Calculated properties

We ran PBEsol+DMFT on manganese diphosphide [P6/mmm] (remark: not the ground state) and found that its calculated band gap is 0.00 eV.

When KLiPtCl6 [P312] is calculated with HSE06, the calculated band gap is 3.46 eV.

We ran r²SCAN+U+rVV10 on Rb2NaNiBr6 [R-3m] and found that its calculated band gap is 0.00 eV.

When Co2PdSe4 [P-1] (C2/m atomic arrangement) is calculated with r²SCAN+rVV10, the calculated band gap is 0.00 eV.

We ran optB88-vdW on Al3BiTe2 [I4/mmm] (fixed In3BiTe2 cell) and found that its calculated band gap is 0.00 eV.

We ran HSE06 on C2H3CuN4S [P2_1/c] and found that its calculated band gap is 3.52 eV.

When La2ScPt3Ge4 [P-4m2] is calculated with r2SCAN, the calculated band gap is 0.00 eV.

When Cs3Ce2ScTe6 [C2/m] is calculated with HSE06, the calculated band gap is 2.01 eV.